DFT results

C10H16CuIN4S2 (C2/c)
functional: r2SCAN+rVV10
principal EFG component Vzz at the Cu site: 8.00 ×10²¹ V/m²
EFG asymmetry parameter η at the Cu site: 0.36
magnitude of e²qQ/h at the Cu site: 42.6 MHz
highest-frequency Cu NQR line: 21.7 MHz
principal EFG component Vzz at the S site: 22.2 ×10²¹ V/m²
EFG asymmetry parameter η at the S site: 0.53

LaIrSiN (P4/nmm)
functional: DFT (r2SCAN)
net magnetization: 0.00 μB per atom